| Compound | Symmetry | Theory | Result |
|---|---|---|---|
| V2CS | P63/mmc | DFT (r2SCAN) | energy above hull 116 meV/atom; cohesive energy 5.82 eV/atom; states at Fermi level 0.68 per eV per atom; unenhanced Sommerfeld coefficient 6.36 mJ/(mol K²); density 5.37 g/cm³ |
| rhombohedral Sc₄ZnGaAl₂ | R-3m | DFT (r2SCAN) | energy above hull 26 meV/atom; cohesive energy 3.95 eV/atom; states at Fermi level 0.42 per eV per atom; unenhanced Sommerfeld coefficient 8.00 mJ/(mol K²); density 4.05 g/cm³ |
| tetragonal CrAm₂O₄ | I4/mmm | r2SCAN+U | energy above hull 27 meV/atom; states at Fermi level 0.14 per eV per atom; unenhanced Sommerfeld coefficient 2.31 mJ/(mol K²); density 11.05 g/cm³; formation energy with spin-orbit coupling -2.921 eV/atom |
| orthorhombic KZr₂Se₆ | Immm | r2SCAN+rVV10 | energy above hull 0.0 meV/atom; cohesive energy 4.60 eV/atom; states at Fermi level 0.07 per eV per atom; unenhanced Sommerfeld coefficient 1.53 mJ/(mol K²); density 5.18 g/cm³ |
| monoclinic RuIrTe₄ | P2₁/c | DFT (r2SCAN) | energy above hull 50 meV/atom; cohesive energy 4.07 eV/atom; states at Fermi level 0.65 per eV per atom; unenhanced Sommerfeld coefficient 9.18 mJ/(mol K²); density 9.89 g/cm³; formation energy with spin-orbit coupling -0.304 eV/atom |
| rhombohedral Sc₂InC | R-3m | DFT (r2SCAN) | energy above hull 6 meV/atom; cohesive energy 5.20 eV/atom; states at Fermi level 0.27 per eV per atom; unenhanced Sommerfeld coefficient 2.60 mJ/(mol K²); density 4.86 g/cm³ |
| SrScAs | P4/nmm | r2SCAN+rVV10 | energy above hull 86 meV/atom; cohesive energy 4.13 eV/atom; states at Fermi level 0.56 per eV per atom; unenhanced Sommerfeld coefficient 3.96 mJ/(mol K²); density 3.92 g/cm³ |
| monoclinic Rb₂PaOs₃O₁₂ | C2 | DFT (r2SCAN) | energy above hull 28 meV/atom; cohesive energy 5.51 eV/atom; states at Fermi level 0.30 per eV per atom; unenhanced Sommerfeld coefficient 12.8 mJ/(mol K²); density 6.87 g/cm³; formation energy with spin-orbit coupling -1.842 eV/atom |